We ran r²SCAN+rVV10 on hexagonal Ru7B3(11-20) on top of orthorhombic LiC(101) (remark: this method failed a lab check: work of separation) and found that its interfacial work of separation is 1.94 J m-2.

When triclinic Bi3B6O14 in #1 is calculated with r2SCAN, the calculated volume deformation potential of the minimum direct band gap is -5.89 eV and the bulk modulus is 68.6 GPa.

When Sc4SnSbTe2 in P2/m is calculated with r²SCAN+rVV10, the bulk modulus B0 is 68 GPa.

When negative charge carriers (e⁻) in rhombohedral AlSiS in #166 is calculated with r²SCAN + spin-orbit coupling (remark: The undoped crystal's own electrons and holes change the coefficient by 10 μV/K or more up to 10¹⁸ per cm³ at 900 K, and the second set's often at heavier doping and lower temperature too. Those values hang on the gap, and on giving electrons and holes the same relaxation time. r2SCAN usually makes a gap too narrow. HSE06 gives these bands a gap of 1.47 eV), the thermopower S with 1e+18 carriers/cm³ at 300 K is -554 μV K⁻¹, the thermopower S with 1e+19 carriers/cm³ at 300 K is -357 μV K⁻¹, the thermopower S with 1e+20 carriers/cm³ at 300 K is -168 μV K⁻¹ and the thermopower S with 1e+21 carriers/cm³ at 300 K is -40 μV K⁻¹.